Calculated properties

When Na2ZnNiO4 in P2/c is calculated with r²SCAN, harmonic, the r2SCAN first phonon gap ω_top/ω_bottom (no gap = 1) is 1, the zero-point energy (r2SCAN) is 64.0 meV atom⁻¹ and the lattice vibrational entropy (r2SCAN, T = 298 K) is 145.6 J/(mol K). We ran PET-OMAD-S (machine-learned potential) on rock-salt BaO and found that its average linear thermal expansion coefficient at room temperature is 18.09 10⁻⁶/K, its Grüneisen γ(300 K) is 2.095, its Cp(300 K) is 48.76 J/(mol K) and its third-law entropy at 298.15 K is 75.02 J/(mol K). In the lab, it shows a linear thermal expansion coefficient of 12.8 10⁻⁶/K (NaCl type, mean coefficient on heating, labelled alpha-1000), a Grüneisen parameter of 1.631 (rock salt, 298 K), a heat capacity of 47.78 J/(mol K) and a standard entropy of 72 J/(mol K) (298.15 K).